Compound	Symmetry	System	Method	Remark	Result
Sc2Fe3Co	P6_3/mmc	-	r2SCAN	-	density of electronic states at ε_F 0.37 per eV per atom
CsCd2InCl6	Cmcm	-	r2SCAN+rVV10	-	Cs 5p orbital occupancy per atom 6.0; centroid of the occupied Cs 5p PDOS (E_VBM = 0) -6.91 eV; Cd 4d orbital occupancy per atom 10; centroid of the occupied Cd 4d PDOS (E_VBM = 0) -7.80 eV; In 5s orbital occupancy per atom 1.9; centroid of the occupied In 5s PDOS (E_VBM = 0) -1.77 eV
HfNi4Ag	F-43m	-	r2SCAN	-	average partial charge on hafnium by Bader partitioning 1.75 e; average partial charge on nickel by Bader partitioning -0.36 e; average partial charge on silver by Bader partitioning -0.29 e
ScPt12Sn3	P4/mmm	-	r2SCAN	-	average Bader volume of Sc 9.1 Å3; average Bader volume of Pt 17.4 Å3; average Bader volume of Sn 13.5 Å3
orthorhombic PdSi(011)/stannite-type Ag2ZnSnS4(103) Schottky contact	-	-	r2SCAN+rVV10 with HSE06 band edges	this method failed a lab check: a barrier's change between two metals on one substrate	barrier height Φ_Bn 0.21 eV; barrier height Φ_Bp 1.12 eV
CuFeO	P4/nmm	-	r2SCAN	-	density of electronic states at ε_F 0.099 per eV per atom
Mg4NiO5 (31-2) surface	C2/m	top layer Mg4NiO5, then Mg4NiO5	r2SCAN+U	-	outward relaxation of surface Mg atoms relative to the slab center -0.02 Å; outward relaxation of surface O atoms relative to the slab center 0.02 Å; outward relaxation of surface Ni atoms relative to the slab center -0.04 Å
BaCa4Te5	C2/m	(110) surface, 8.6 Å film	HSE12s	-	calculated direct band gap 2.347 eV